Simulation summary

wurtzite-stannite Cu2HgSiS4 by GW (G₀W₀@r²SCAN) → quasiparticle weight at the valence band maximum 0.70, QP weight at the CBM 0.77
Tl2WCl6 [I4/mmm] by GW (G₀W₀@r²SCAN) → quasiparticle weight at the valence band maximum 0.76, QP weight at the CBM 0.75